Simulation summary

Calculations on RuZn<sub>3</sub> [I4/mmm] with r2SCAN meta-GGA yield a unit-cell volume (16 atoms) of 216.6 Å³.

Calculations on CuSi<sub>2</sub>V<sub>2</sub> [P4/mbm] with r²SCAN+rVV10 yield a unit-cell volume (10 atoms) of 127.3 Å³ and a volume per atom of 12.73 Å³.

Calculations on LuNaTe<sub>2</sub> [R-3m] with r²SCAN+rVV10 yield a unit-cell volume (hexagonal axes, Z = 3) of 360.5 Å³.

With r²SCAN+rVV10, we obtain for ThCr2Si2-type As<sub>2</sub>BaPd<sub>2</sub> a unit-cell volume (Z = 2) of 209.2 Å³ and a volume per atom of 20.92 Å³.

With optB86b-vdW, we obtain for Ir<sub>2</sub>Mg [Fd-3m] a unit-cell volume (24 atoms) of 396.1 Å³.

Calculations on AlAsGa<sub>4</sub>In<sub>2</sub>Sb<sub>6</sub> [Cm] with PET-MAD-S 1.6 (machine-learned potential) yield a unit-cell volume (28 atoms) of 829.4 Å³.

Calculations on FeLu<sub>2</sub>O<sub>5</sub> [C2/c] with r²SCAN+U yield a unit-cell volume of 380.5 Å³ and a number of atoms in the cell of 32.

Calculations on AgBa<sub>2</sub>Zn<sub>3</sub> [Cm] with r2SCAN meta-GGA yield a unit-cell volume of 316.4 Å³ and a number of atoms in the cell of 12.